DFT (r2SCAN) gives the La-Mg-Ga-Al compound La₂MgGa₄Al₃ [P4̄m2, tetragonal] a wavelength (dip in reflectance) of 690 nm and a reflectance (dip in reflectance) of 57 %. PET-MAD-S 1.6 (machine-learned potential) predicts that InGa5As3Sb3 [P3m1] (+0.8% biaxial strain in the (0001) plane) has a lowest optical phonon at the zone centre (negative if imaginary) of 32.20 cm⁻¹. DFT (r2SCAN) predicts that the Y-Pd compound Y₂Pd [I4/mmm, tetragonal] has a nearest neighbours (Y–Pd) of 3.03 Å. DFT (r2SCAN) predicts that the gadolinium iridium germanide GdIrGe [Pnma, orthorhombic] has a field gradient Vzz (Gd) of -5.74 ×10²¹ V/m², a field gradient's asymmetry (Gd) of 0.96, a quadrupole coupling size (Gd) of 176 MHz, a highest NQR line (Gd) of 101 MHz, a field gradient Vzz (Ge) of 4.20 ×10²¹ V/m² and a field gradient's asymmetry (Ge) of 0.15. r2SCAN+rVV10 and r2SCAN gives ordered Cd₀.₇₅Zn₀.₂₅Te [P4̄3m, cubic] a largest shear thickness coupling k2 of 0.2 %, a largest clamped film e31f of 0.07 C/m² and a largest harvesting figure of 0 GPa. hybrid DFT (HSE06) predicts that the sodium indium protactinium telluride Na₂InPaTe₄ [P2/m, monoclinic] has a calculated band gap of 0.00 eV. revM11 predicts that MnZn3Te4 [P-42m] (-1.6% biaxial strain in the (110) plane) has a magnetic moment of 0.00 μB per atom. DFT (r2SCAN) gives CdAl₂SiAs₄ [I4̄, tetragonal] a density of 4.39 g/cm³ and a cohesive energy of 3.43 eV/atom. r2SCAN shifted to the HSE06 gap with spin–orbit coupling predicts that the thallium lanthanum bismuth selenide Tl₂LaBiSe₄ [P2/m, monoclinic] has a refractive index at long wavelengths of 3.48, an electronic permittivity of 12.1, a refractive index at 589 nm of 4.32, a birefringence at long wavelengths of 0.156, a birefringence at 589 nm of 0.193 and an onset of direct absorption at 1 per μm of 1.03 eV. hybrid DFT (HSE06) gives the manganese niobium chloride MnNbCl₆ [C2/c, monoclinic] a sizes of the largest moments within atomic spheres (Mn) of 4.45 μB and a sizes of the largest moments within atomic spheres (Nb) of 0.62 μB. r2SCAN+rVV10 gives amorphous Hf90La5Ta5 oxide (remark: a learned potential made the glass) a density of 9.07 g/cm³. DFT (r2SCAN) gives the (100) surface plane of scandium manganese rhodium boride Sc₂MnRh₅B₂ [P4/mbm, tetragonal] (Rh termination above B) a work function of 4.31 eV.